[r2SCAN] Mg4MnPt15 (space group P4/mmm): Mn-3d N(EF) per eV per Mn atom = 0.27, Pt-5d N(EF) per eV per Pt atom = 0.86
[r2SCAN] Co5Si3 (space group P63/mcm): Co-3d N(EF) per eV per Co atom = 0.82, Si-3p N(EF) per eV per Si atom = 0.13
[r²SCAN+rVV10] BaCuPuTe4 (space group P21/m): Ba-5d N(EF) per eV per Ba atom = 0.051, Cu-3d N(EF) per eV per Cu atom = 0.21, Pu-6d N(EF) per eV per Pu atom = 0.073, Pu-5f N(EF) per eV per Pu atom = 1.24, Te-5s N(EF) per eV per Te atom = 0.008, Te-5p N(EF) per eV per Te atom = 0.29
[r2SCAN] Ca2Au5Si3 (space group Cmc21): Ca-3d N(EF) per eV per Ca atom = 0.30, Au-5d N(EF) per eV per Au atom = 0.10, Si-3p N(EF) per eV per Si atom = 0.47
[r2SCAN] Ni3Zn7 (space group C2/m): Ni-3d N(EF) per eV per Ni atom = 0.55, Zn-3d N(EF) per eV per Zn atom = 0.009
[r2SCAN] Ba2Mg12Pt7 (space group P-6): Ba-5d N(EF) per eV per Ba atom = 0.56, Pt-5d N(EF) per eV per Pt atom = 0.11
[r2SCAN] LuRh2 Laves phase: Lu-5d N(EF) per eV per Lu atom = 0.35, Lu-4f N(EF) per eV per Lu atom = 0.001, Rh-4d N(EF) per eV per Rh atom = 0.52
[r²SCAN+rVV10] BaAu2InSe4 (space group I222): Ba-5d N(EF) per eV per Ba atom = 0.033, Au-5d N(EF) per eV per Au atom = 0.30, In-5s N(EF) per eV per In atom = 0.011, In-5p N(EF) per eV per In atom = 0.034, Se-4p N(EF) per eV per Se atom = 0.34